Calculated properties

| Compound | Space group | Method | Remark | Result |
|---|---|---|---|---|
| rhombohedral Cs3PSe3 | #160 | SevenNet-0 (machine-learned potential) | - | volume of the conventional unit cell (hexagonal axes) 865.7 Å³; number of atoms in the cell 21; volume per atom 41.22 Å³ |
| CoRh2Pt | I-4m2 | SevenNet-0 (machine-learned potential) | - | volume of the conventional unit cell 110.6 Å³; number of atoms in the cell 8 |
| Na2CdGeTe2Se2 | C2 | r²SCAN | - | volume of the conventional unit cell 455.8 Å³; number of formula units Z 2 |
| cubic GaMn2S4 | #227 | r²SCAN | not the ground state | volume of the conventional unit cell (56 atoms) 1065 Å³ |
| Cu2O | Pn-3m | r²SCAN | - | volume of the conventional unit cell (6 atoms) 77.18 Å³ |
| trigonal ZrSiCSn | #156 | HISS | - | volume of the conventional unit cell 75.27 Å³; number of formula units Z 1 |
| Ag4Cl3Br | I-42m | r²SCAN+D3(BJ) | - | volume of the conventional unit cell 433.5 Å³; number of formula units Z 2 |
| monoclinic Pb2HgBr4 | #12 | PET-MAD-S 1.6 (machine-learned potential) | - | volume of the conventional unit cell (14 atoms) 578.5 Å³ |
| orthorhombic CsPS4 | #20 | r²SCAN+rVV10 | - | volume of the conventional unit cell (Z = 4) 698.2 Å³ |
| orthorhombic PdLaSi2 | #63 | HSE06 | - | volume of the conventional unit cell (16 atoms) 311.5 Å³ |
| tetragonal CoBa3N2O | #123 | r²SCAN | - | volume of the conventional unit cell (7 atoms) 152.4 Å³; volume per atom 21.78 Å³ |
| Nb3Mn5Co3Zn | P3m1 | PBEsol | - | volume of the conventional unit cell 146.8 Å³; number of formula units Z 1; volume per atom 12.23 Å³ |
| Hf2Ti3MoN6 | Cm | r²SCAN | - | volume of the conventional unit cell (Z = 2) 248.6 Å³; volume per atom 10.36 Å³ |
| Cu3Co3O8 | C2221 | r²SCAN | - | volume of the conventional unit cell (56 atoms) 535.4 Å³; volume per atom 9.560 Å³ |
| trigonal Sn2SiGe3 | #156 | PBE | - | volume of the conventional unit cell 163.2 Å³; number of formula units Z 1 |
| monoclinic Cu2Ba2O3 | #12 | r²SCAN | - | volume of the conventional unit cell (14 atoms) 295.5 Å³ |